According to SevenNet-l3i5 (machine-learned potential), Li₂NaO₆Rh₃ (space group #12) has a unit cell volume (Z = 2) of 249.7 Å³ and a volume per atom of 10.40 Å³.
According to r2SCAN+rVV10, CoH₆K₂Mg (space group #164) has a unit cell volume (Z = 1) of 136.0 Å³ and a volume per atom of 13.60 Å³.
At the OFR2 level, InN (space group #187) shows a unit cell volume (2 atoms) of 26.21 Å³.
According to r²SCAN, LiMgO₁₂Ta₄ (space group #65) has a unit cell volume of 414.0 Å³ and a number of atoms in the cell of 36.
According to PET-OMat (a learned potential that was trained on PBE), at its own relaxed structure and not DFT's, B20 RuGe (space group P213) has a unit cell volume (8 atoms) of 117.0 Å³.
At the r²SCAN level, Ti3TaAl2C2 (space group P3m1) shows a unit cell volume (8 atoms) of 111.4 Å³.
According to r²SCAN, InNbO₄ (space group #65) has a unit cell volume of 148.3 Å³ and a number of formula units Z of 2.
At the PBEsol level, Al₆N₅P (space group #8) shows a unit cell volume (Z = 2) of 283.1 Å³.
At the PBEsol level, InN₂Sc (space group #123) shows a unit cell volume of 47.76 Å³ and a number of formula units Z of 1.
At the PET-OMat-S (machine-learned potential) level, Li₂MnSiTe₄ (space group #121) shows a unit cell volume (Z = 2) of 480.0 Å³.
According to PBEsol, Mg4AuZn3 (space group R-3m) has a unit cell volume (hexagonal axes) of 413.4 Å³, a number of atoms in the cell of 24 and a volume per atom of 17.22 Å³.
According to PET-OMat-S (machine-learned potential), Al₄AuCaGe₂ (space group #166) has a unit cell volume (hexagonal axes, Z = 3) of 495.8 Å³.